We ran r²SCAN with HSE06 band edges on a nitrogen-for-oxygen substitution in barium zincate [P3_121, No. 152] and found that its emission width at 300 K (hole capture at charge -1) is 0.50 eV.
We ran r²SCAN with HSE06 band edges on a magnesium self-interstitial in MgTi2O2(PO4)2 [P2_1/c, No. 14] (remark: further charges may be stable) and found that its emission width at 300 K (hole capture at charge +1) is 0.62 eV.
When Ge on Zn's site in Zn2GeSiP4 [I-4] (site 2a at 0 0 0) is calculated with r²SCAN with HSE06 band edges (remark: further charges may be stable), the emission width at 300 K (hole capture at charge +1) is 0.28 eV.
When a lanthanum-for-barium substitution in double perovskite Ba2MgMoO6 is calculated with r²SCAN with HSE06 band edges (remark: further charges may be stable), the emission width at 300 K (hole capture at charge 0) is 0.63 eV.
When S vacancy in orthorhombic GeS [Pnma] is calculated with r²SCAN+rVV10 with HSE06 band edges (remark: further charges may be stable), the emission width at 300 K (hole capture at charge -1) is 0.37 eV.
When a manganese-for-hafnium substitution in lithium hafnate [C2/c, No. 15] is calculated with r²SCAN with HSE06 band edges (remark: further charges may be stable), the emission width at 300 K (hole capture at charge -1) is 0.75 eV.
We ran r²SCAN with HSE06 band edges on an aluminum-for-zirconium substitution in barium zirconate [I4/mcm, No. 140] and found that its emission width at 300 K (electron capture at charge 0) is 0.66 eV.
We ran r²SCAN with HSE06 band edges on a fluorine-for-oxygen substitution in cubic hafnium pyrovanadate [Pa-3, No. 205] (24d site (0.06, 0.7, 0.41)) (remark: further charges may be stable) and found that its emission width at 300 K (hole capture at charge 0) is 0.73 eV.
We ran hybrid DFT (HSE06) on C on O's site in BaSi4O9 [P-6c2] (site 6k at 0.4 0.26 0.25) (remark: further charges may be stable) and found that its emission width at 300 K (electron capture at charge 0) is 0.85 eV.
When N on O's site in BiTa7O19 [P-6c2] (site 12l at 0.1 0.38 0.06) is calculated with r²SCAN with HSE06 band edges (remark: further charges may be stable), the emission width at 300 K (electron capture at charge 0) is 0.66 eV.
We ran r²SCAN with HSE06 band edges on a nitrogen-for-oxygen substitution in NdMoO4Br [P-1, No. 2] (Wyckoff position 2i (0.19, 0.43, 0.7)) (remark: further charges may be stable) and found that its emission width at 300 K (electron capture at charge 0) is 0.56 eV.
We ran r²SCAN with HSE06 band edges on antisite gallium on the silicon sublattice in SrGa2Si2O8 [P2_1/c, No. 14] (Wyckoff position 4e at (0.06, 0.08, 0.74)) (remark: further charges may be stable) and found that its emission width at 300 K (electron capture at charge 0) is 0.73 eV.
When antisite bismuth on the tungsten sublattice in bismuth tungsten oxide (Bi2W2O9) [Pbcn, No. 60] is calculated with r²SCAN with HSE06 band edges, the emission width at 300 K (electron capture at charge 0) is 0.69 eV.
We ran r²SCAN with HSE06 band edges on a phosphorus vacancy defect in magnesium tin phosphide (MgSnP2) [I-42d, No. 122] and found that its emission width at 300 K (hole capture at charge -1) is 0.28 eV.
We ran r²SCAN with HSE06 band edges on an erbium-for-barium substitution in beta-barium hexafluorozirconate (remark: further charges may be stable) and found that its emission width at 300 K (hole capture at charge 0) is 0.80 eV.
We ran r²SCAN with HSE06 band edges on antisite germanium on the zinc sublattice in stannite copper zinc germanium selenide (remark: further charges may be stable) and found that its emission width at 300 K (hole capture at charge 0) is 0.24 eV.
We ran r²SCAN with HSE06 band edges on a sulfur-for-oxygen substitution in monoclinic dysprosia (2a (0, 0, 0)) (remark: further charges may be stable) and found that its emission width at 300 K (electron capture at charge +1) is 0.46 eV.
We ran r²SCAN with HSE06 band edges on an aluminum-for-carbon substitution in B2CS [I-42d, No. 122] and found that its emission width at 300 K (hole capture at charge -1) is 0.36 eV.
We ran r²SCAN with HSE06 band edges on interstitial Y in tetragonal YNbO4 [I41/a] (remark: further charges may be stable) and found that its emission width at 300 K (hole capture at charge +2) is 0.65 eV.
We ran r²SCAN with HSE06 band edges on an oxygen self-interstitial in AgSnO(PO4) [C2/c, No. 15] (remark: further charges may be stable) and found that its emission width at 300 K (hole capture at charge -2) is 0.53 eV.
When a fluorine-for-oxygen substitution in Mo2O4(P2O7) [Pnma, No. 62] (Wyck. 4c, x/a = 0.05, y/b = 0.25, z/c = 0.08) is calculated with r²SCAN with HSE06 band edges, the emission width at 300 K (hole capture at charge 0) is 0.75 eV.
When a silicon-for-boron substitution in Ba2Ca(BO3)2 [C2/m, No. 12] is calculated with r²SCAN with HSE06 band edges, the emission width at 300 K (hole capture at charge 0) is 0.91 eV.
When an interstitial chlorine atom in bixbyite indium(III) oxide [Ia-3, No. 206] is calculated with r²SCAN with HSE06 band edges (remark: further charges may be stable), the emission width at 300 K (hole capture at charge -1) is 0.47 eV.
We ran r²SCAN with HSE06 band edges on an oxygen vacancy defect in orthorhombic barium metaniobate [C222_1, No. 20] (Wyck. 8c, x/a = -0.0, y/b = 0.16, z/c = 0.61) (remark: further charges may be stable; The perfect crystal gains by a distortion that a defect or a carrier set off in another calculation, so it is probably unstable at 0 K, and these numbers are for the undistorted form) and found that its emission width at 300 K (hole capture at charge +1) is 0.67 eV.